Simulation summary

compound & space group & functional & remark & result \\
\hline
NbFeSb half-Heusler & - & HSE06 with spin–orbit coupling & - & undoped conductivity σ divided by scattering time τ at 900 K 0.0088 ×10¹⁸ per Ω m s \\
Al$_{5}$C$_{3}$N & P6$_{3}$mc, #186 & r2SCAN with spin–orbit coupling & The undoped crystal's own electrons and holes change the coefficient by 10 μV/K or more up to 10¹⁸ per cm³ at 900 K, and the second set's often at heavier doping and lower temperature too. Those values hang on the gap, and on giving electrons and holes the same relaxation time. r2SCAN usually makes a gap too narrow. HSE06 gives these bands a gap of 1.62 eV & undoped conductivity σ divided by scattering time τ at 600 K 0.00023 ×10¹⁸ per Ω m s; undoped conductivity σ divided by scattering time τ at 900 K 0.016 ×10¹⁸ per Ω m s \\